crystal  symmetry  functional  result
K2CaYbP2 (potassium calcium ytterbium phosphide)  P-4m2  r²SCAN+rVV10  electron DOS mass m_de 0.99 m_e; effective density of states in the conduction band at 300 K 2.5e+19 per cm³; CB1–CB2 separation 0.00 eV; energy separation ΔE to the next valence band 0.00 eV
C9H14AgN5S3  P63/m  r²SCAN+rVV10  electron DOS mass m_de 1.5 m_e; effective density of states in the conduction band at 300 K 4.7e+19 per cm³; CB1–CB2 separation 0.05 eV; effective mass of holes 6.1 m_e; effective hole mass for density of states calculations 7.6 m_e; valence band effective density of states N_v at 300 K 5.2e+20 per cm³